Simulation summary

r²SCAN run on Li7TaO6 [R3] finished: density of states effective mass for electrons = 11 mₑ, conduction band effective density of states N_c at room temperature = 9.2e+20 per cm³, CB1–CB2 separation = 0.04 eV, hole mass = 2.1 mₑ, density-of-states mass m_d* for holes = 2.7 mₑ, effective density of states in the valence band at room temperature = 1.1e+20 per cm³
r²SCAN run on Rh2ZrSn [Pmmn] finished: real part of the dielectric function at 633 nm = 12, imaginary part of the dielectric function at 633 nm = 20
r2SCAN+SOC run on tetragonal AuCuIn4 [P4/mmm] finished: density of states N(E) averaged over approximately E_F ± 0.4 eV = 0.312 states/eV per atom
HSE06 run on Hf4Ti3CN6 [R3m], Mo substituting for Hf (site 4 of 4), 25% Mo finished: density of states N(E) averaged over approximately E_F ± 0.4 eV = 0.305 states/eV per atom